Simulation summary

Calculations on rhombohedral Bi2SnSe4 (space group R-3m, no. 166) with r2SCAN+rVV10 yield a cell volume V (hexagonal axes) of 597.2 Å³ and a number of formula units Z of 3.

Calculations on orthorhombic ordered Sc0.25Ga0.5Al0.25N (space group Ama2, no. 40) with PBEsol yield a cell volume V (32 atoms) of 378.5 Å³.

Calculations on tetragonal ZrIrGa5 (space group P4/mmm, no. 123) with MACE-MPA-0 (machine-learned potential) yield a cell volume V of 121.2 Å³, a number of formula units Z of 1 and a volume per atom of 17.31 Å³.

Calculations on tetragonal HfPdGe2 (space group P4/mmm, no. 123) with r2SCAN yield a cell volume V of 66.62 Å³ and a number of formula units Z of 1.

With HSE06, we obtain for ZrCu2Ni2Ga (space group Imm2) a cell volume V of 160.3 Å³, a number of atoms in the cell of 12 and a volume per atom of 13.36 Å³.

Calculations on Hg3Cd8MoAsTe8Se3 (space group P1) with r2SCAN+rVV10 yield a cell volume V of 771.4 Å³, a number of atoms in the cell of 24 and a volume per atom of 32.14 Å³.

Calculations on Sr2CaAl7 (space group P-4m2) with r2SCAN yield a cell volume V of 245.9 Å³ and a number of atoms in the cell of 10.

With PBE, we obtain for VNbO4 (space group Imm2) a cell volume V (12 atoms) of 217.0 Å³.

With r2SCAN, we obtain for cubic Ti3WO (space group Pm-3m, no. 221) a cell volume V of 69.55 Å³, a number of formula units Z of 1 and a volume per atom of 13.91 Å³.

Calculations on zincblende cadmium monosulfide (space group F-43m, no. 216) with AM05 yield a cell volume V (8 atoms) of 200.7 Å³ and a volume per atom of 25.09 Å³.

Calculations on cubic NiO (nickelous oxide) (space group Fm-3m, no. 225) with vdW-DF-cx yield a cell volume V (Z = 4) of 70.80 Å³.

Calculations on tetragonal Rb2NaNbO4 (space group I-42m, no. 121) with TM yield a cell volume V of 329.2 Å³, a number of formula units Z of 2 and a volume per atom of 20.57 Å³.

Calculations on InBP2 (space group P-3m1) with PET-OMat-S (machine-learned potential) yield a cell volume V (8 atoms) of 144.3 Å³.

Calculations on orthorhombic BaZnHgGa2 (space group Imm2, no. 44) with PBEsol yield a cell volume V (Z = 2) of 227.9 Å³.

With r2SCAN+D3(BJ), we obtain for tetragonal Hg2ClI (space group I4mm, no. 107) a cell volume V of 256.0 Å³ and a number of formula units Z of 2.

With r2SCAN, we obtain for monoclinic CoVSe3 (space group P21/m, no. 11) a cell volume V (10 atoms) of 175.6 Å³.